We ran r²SCAN on orthorhombic TaCoIrPt (Pmmm, No. 47) and found that its D(E_F) with spin-orbit interaction is 0.29 per eV per atom and its atomisation energy per atom including spin-orbit effects is 6.48 eV/atom.

We ran vdW-DF2 on Ge3Bi6SbAs2 (C2/m) and found that its density of states within about 0.4 eV of the Fermi energy is 0.645 states/eV per atom.

When a neutral Sb vacancy in Zr5Sb3P (P63/mcm) (36-atom cell, from the pure elements) is calculated with GGA-PBEsol, the E_f is 3.3 eV.

When tetragonal SrPdAu4In (I-4m2, No. 119) is calculated with r²SCAN (remark: metallic, and in good metals electrons carry most of the heat), the bulk modulus divided by modulus of rigidity is 3.84, the longitudinal acoustic velocity is 3.29 km/s, the shear wave velocity is 1.45 km/s, the Debye velocity is 1.63 km/s, the characteristic Debye temperature Θ is 178 K and the κ_min is 0.46 W/mK.

We ran r²SCAN+rVV10 on TiN(001) in contact with X1 oxyorthosilicate-type La2SiO5(−101) and found that its interfacial separation is 2.04 Å.

We ran r²SCAN on tetragonal V2Co2Ir2ZnAl (P-4m2, No. 115) and found that its lightness (L*) is 81, its CIE 1976 a* coordinate is -4, its CIELAB b* (+ yellow, − blue) is 1 and its colour coordinate C* (CIELAB) is 4.

When orthorhombic La2OSe2 (Cmc21, No. 36) is calculated with r²SCAN+rVV10, the V/N is 25 Å³/atom.

When orthorhombic CoPd2Se4 (Imma, No. 74) is calculated with r²SCAN, the N(E_F) is 0.41 per eV per atom.

When tetragonal NiCuAl2 (P4/mmm, No. 123) is calculated with r²SCAN, the V/N is 12 Å³/atom.

We ran r²SCAN on tetragonal PdAuZn2 (P4/mmm, No. 123) and found that its rigidity modulus is 27.5 GPa, its E-modulus is 77.7 GPa, its lateral contraction ratio ν is 0.41, its D_calc is 12.2 g cm⁻³, its K is 148 GPa and its A^U is 10.

We ran r²SCAN+rVV10 on NiAs(10-10) (P63/mmc)/Sb2AsS2(20-1) (C2/m) and found that its shortest distance across the interface is 2.93 Å and its interface dipole potential is 0.452 eV.

When orthorhombic C12H8Br2CoN4 (Pnnm, No. 58) is calculated with HSE, the calculated bandgap energy is 3.0 eV.

We ran r²SCAN on Sr2AuIn3 (Fmmm) and found that its plasma frequency ω_p is 4.18 eV, its rms Fermi velocity ⟨v_F²⟩^(1/2) is 6.92 ×10⁵ m/s, its ρ·λ is 20.8 ×10⁻¹⁶ Ω m², its minimum plasma frequency is 3.41 eV, its Drude plasma energy (maximum over directions) is 5.37 eV and its ρλ product along the best axis is 12.7 ×10⁻¹⁶ Ω m².

We ran N12 on tetragonal BeOsPb (I4mm, No. 107) and found that its E_form is 0.4 eV/atom.

We ran r²SCAN + SOC on triclinic CuMn2(PO4)2 (P-1, No. 2) and found that its Cu orbital magnetic moment (spin quantization axis along [1 −0.77 0.49]) is 0.026 Bohr magnetons and its Cu orbital magnetic moment (spin quantization axis along [0.64 1 −0.17]) is 0.023 Bohr magnetons.

When a Sn_Nb center (next to 12 Co and 4 Nb) in trigonal TiNb3Co8 (P3m1, No. 156) (1 out of 9) is calculated with r²SCAN (remark: doubtful), the density of states within about 0.4 eV of the Fermi energy is 1.179 states/eV per atom, the spin polarization P close to the Fermi level is -23.81 %, the net spin magnetisation per cell is 34.93 Bohr magnetons and the largest atomic spin magnetic moment is 1.768 Bohr magnetons.

When orthorhombic Sr3In4Pb (Cmcm, No. 63) is calculated with r²SCAN, the average interband ε₂ between 800 and 2500 nm is 24.

When a Mn_i center in cubic Y2O3 (Ia-3, No. 206) is calculated with r²SCAN with HSE06 band edges, the ε(3+/2+) − E_v is 1.78 eV, the E_c − ε(3+/2+) is 3.88 eV, the ε(2+/+) − E_v is 4.14 eV and the E_c − ε(2+/+) is 1.51 eV.

When amorphous Ti63La37 oxide is calculated with r²SCAN+rVV10 (remark: a learned potential made the glass), the harmonic c_V at 100 K is 0.200 J/(g K), the harmonic c_V at 150 K is 0.304 J/(g K), the harmonic c_V at 200 K is 0.383 J/(g K), the harmonic c_V at 250 K is 0.441 J/(g K), the harmonic c_V at room temperature is 0.483 J/(g K) and the harmonic c_V at 400 K is 0.537 J/(g K).

We ran HSE06 + SOC on electrons in AgAuIn2O4 (P-6m2) and found that its thermopower at 600 K for a doping level of 1e+18 cm⁻³ is -379 μV K⁻¹, its thermopower at 600 K for a doping level of 1e+19 cm⁻³ is -265 μV K⁻¹ and its thermopower at 600 K for a doping level of 1e+20 cm⁻³ is -101 μV K⁻¹.

When orthorhombic Cu3AsTe4 (Pmn21, No. 31) ((001)-plane biaxial strain: +1.5%) is calculated with HSE, the calculated bandgap energy is 0.0 eV.

When a Gd_Mg center in tetragonal Mg5SeS4 (I4/mmm, No. 139) (Wyckoff position 4e at (0, 0, 0.4)) is calculated with r²SCAN with HSE06 band edges (remark: further charges may be stable), the unpaired electron count excluding 4f shells at charge +1 is 0.00 and the unpaired electron count excluding 4f shells at charge 0 is 1.

We ran r²SCAN on hexagonal La5Si3O13 (P63/m, No. 176) and found that its V_zz(Si) is -0.74 ×10²¹ V/m² and its η_Q(Si) is 0.66.

When SrPb2MnBr8 (P2/m) is calculated with r²SCAN+U+rVV10, the unsigned on-site spin magnetic moment (Mn, w/ SOC) is 4.57 Bohr magnetons.